Calculated properties

Compound  Space group  Method  Remark  Result
orthorhombic Ca-Ag-Sn compound Ca2Ag3Sn4  Fmmm  r²SCAN  -  plasma frequency 4.43 eV; rms Fermi velocity 6.91 ×10⁵ m/s; resistivity times mean free path 18.0 ×10⁻¹⁶ Ω m²; lowest plasma frequency 4.04 eV; highest plasma frequency 4.92 eV; resistivity times mean free path along best axis 14.6 ×10⁻¹⁶ Ω m²
Mg2SiO4  Cmc21  r²SCAN  -  strongest Raman line 728 cm-1; strongest Raman line percent of area 24; strongest Raman line efficiency 6.5 ×10⁻⁹ per cm per sr; total Raman efficiency 27 ×10⁻⁹ per cm per sr; mean electronic permittivity 3.08
NbSi2 on AlAs(001)  -  r²SCAN  -  interface energy 1.60 J/m²
Rb2AuI8  C2/m  r2SCAN+rVV10  -  formation energy -0.59 eV/atom
orthorhombic sodium mercury telluride Na2HgTe2  Ibam  HSE  -  calculated least direct gap 1.70 eV; calculated band gap with spin-orbit coupling 1.04 eV; calculated least direct gap with spin-orbit coupling 1.47 eV
monoclinic thallium mercury palladium chloride Tl2HgPdCl6  C2/m  r2SCAN+rVV10  -  volume 27.5 Å³/atom
MoSSe monolayer (S side down) in contact with zirconium(0001)  -  r2SCAN+rVV10  the sheet didn't stay whole  unrelaxed work of separation 3.26 J/m²; spacing 1.75 Å; work function of the contact 4.38 eV; change of vacuum level on adding the sheet -0.130 eV
triclinic C11H9NO4  P-1  HSE  -  calculated band gap 3.00 eV